Simulation summary

BiIn3ZnTe4 (No. 1) / LDA / volume: 33.2 Å³ per atom
Hf0.74Ti0.14La0.12O1.94 glass / r2SCAN+rVV10 (remark: a learned potential made the glass; this method failed its lab check; its conductivities tend to be low) / Allen-Feldman thermal conductivity (100 K): 0.396 W/(m K) / Allen-Feldman thermal conductivity (150 K): 0.547 W/(m K) / Allen-Feldman thermal conductivity (200 K): 0.663 W/(m K) / Allen-Feldman thermal conductivity (250 K): 0.747 W/(m K) / Allen-Feldman thermal conductivity (400 K): 0.882 W/(m K) / Allen-Feldman thermal conductivity (500 K): 0.924 W/(m K)
K2SI3Br3 (No. 42) / PBEsol / energy of formation: -0.88 eV per atom
calcium selenate (No. 88), oxygen self-interstitial (O_i) / r2SCAN with HSE06 band edges / emission width at 300 K (hole capture at charge -2): 0.71 eV
carbon (No. 139) / OFR2 / density of states within about 0.2 eV of the Fermi level: 0.410 states/eV per atom / mean Fermi velocity: 7.833 10⁵ m/s
CoLa6Cl10 (No. 2) / r2SCAN+rVV10 / volume: 28.7 Å³ per atom
Ga2Ir4ScMg (No. 123), neutral iridium-on-gallium antisite defect (Ir_Ga) (site 1 of 2), 32-atom cell, from the pure elements / MS1 (remark: doubtful: it includes the strain energy of another functional's geometry) / defect formation energy: 3.03 eV
Sr2Cu(BO3)2 (P21/c) / r2SCAN / quadrupole coupling size (Cu): 16.8 MHz / highest NQR line (Cu): 8.64 MHz / field gradient Vzz (B): 2.73 ×10²¹ V/m² / field gradient's asymmetry (B): 0.21 / quadrupole coupling size (B): 2.68 MHz / highest NQR line (B): 1.35 MHz
Sr4Pt5Cd (C2/m) / PBEsol / bulk modulus: 84 GPa
CrGeMoO6 (P42nm) / r2SCAN+U / Neel temperature: 100 K / mean field temperature: 150 K / Curie Weiss temperature: 24 K / magnon bandwidth: 94 meV / fastest magnon speed: 8.1 km/s / slowest magnon speed: 5.6 km/s
ThCr2Si2-type BaCo2As2 (I4/mmm) / r2SCAN / quadrupole coupling size (Co): 17.7 MHz / highest NQR line (Co): 3.49 MHz / field gradient Vzz (As): -0.87 ×10²¹ V/m² / field gradient's asymmetry (As): 0.58 / quadrupole coupling size (As): 6.52 MHz / highest NQR line (As): 3.44 MHz
RhCo2Nb3 (No. 8) / optPBE-vdW / density of states within about 0.4 eV of the Fermi level: 1.131 states/eV per atom
GaMg4Sr5 (No. 123) / r2SCAN / plasma frequency: 3.83 eV / rms Fermi velocity: 5.04 ×10⁵ m/s / resistivity times mean free path: 18.6 ×10⁻¹⁶ Ω m² / lowest plasma frequency: 3.30 eV / highest plasma frequency: 4.08 eV / resistivity times mean free path along best axis: 16.5 ×10⁻¹⁶ Ω m²
BaAg2O2 (I41/amd) / HSE06 / calculated least direct gap: 3.06 eV
RbNa2Sc3S6 (Cm) / HSE12 (remark: without LO-TO splitting) / top optical phonon: 359 cm⁻¹
C10H12N2O3 (P21) / r2SCAN+rVV10 / mean Bader charge (C): 0.37 e / mean Bader charge (H): 0.23 e / mean Bader charge (O): -1.27 e / mean Bader charge (N): -1.33 e
GeSiB2As4O13 (No. 1) / r2SCAN0 / volume: 15.8 Å³ per atom
IrY3Si3 (No. 12) / r2SCAN / elastic constant (C46): 1.8 GPa
potassium fluoroselenite (No. 11) / r2SCAN+rVV10 / density: 3.19 g/cm³ / energy above competing phases: -13 meV/atom / cohesive energy: 3.73 eV/atom
NiCoPd2Te6 (R3) / r2SCAN / mean Bader charge (Ni): 0.20 e / mean Bader charge (Co): 0.26 e / mean Bader charge (Pd): -0.15 e / mean Bader charge (Te): -0.03 e
Ag3Pr2CsTe5 (No. 63) / r2SCAN+rVV10 / hole mass (along a): 0.19 m_e / hole mass (along c): 0.64 m_e / hole mass (along b): 1.3 m_e
Rb2LiCmCl6 (No. 225) / r2SCAN+rVV10 / electrons per atom (filled shells, Rb 4p): 6.0 / band centre from the valence band top (filled shells, Rb 4p): -9.16 eV / electrons per atom (filled shells, Cm 6d): 1.8 / electrons per atom (filled shells, Cm 5f): 7.1 / band centre from the valence band top (filled shells, Cm 5f): -1.11 eV / electrons per atom (filled shells, Cl 3p): 5.6
RuLiCs2H6 (No. 164) / r2SCAN shifted to the HSE06 gap / refractive index at long wavelengths: 1.77 / electronic permittivity: 3.12 / refractive index at 589 nm: 1.81 / birefringence at long wavelengths: 0.022 / birefringence at 589 nm: 0.027 / onset of direct absorption at 1 per μm: 2.60 eV
Y5Sb4S(1 0 0) (No. 87), outermost layer a half layer of YS, subsurface YSb / r2SCAN+rVV10 / work function: 3.28 eV
MoCrNi2 (I4/mmm) / r2SCAN / energy of formation: 0.08 eV per atom
Ge3AsP2 (No. 12) / r2SCAN and r2SCAN+rVV10 / highest polar longitudinal frequency: 380 cm-1
AlZn2PdBa (No. 44), at 2 GPa / PBEsol (remark: without LO-TO splitting) / top optical phonon: 286 cm⁻¹
gahnite (zinc aluminate), +4.5% shear strain between [001] and [110] / LDA / mean electron mass: 0.35 electron masses
SiC(110) [F-43m]/cubic CdSe(110) / r2SCAN+rVV10 with HSE06 band edges / valence offset (film less substrate): 0.01 eV / conduction offset (film less substrate): 0.84 eV
F-43m CuBr(110) on I-42d AgInS2(110) / r2SCAN+rVV10 with HSE06 band edges (remark: this method missed its lab check) / valence offset (film less substrate): 0.57 eV / conduction offset (film less substrate): 1.30 eV
VNa2Br4 (No. 65) / r2SCAN+U+rVV10 / mean electron mass: 1.60 electron masses
ordered AlAs0.4Sb0.6 (No. 119) / PET-OMAD-S+D3(BJ) (machine-learned potential) / bulk modulus: 61 GPa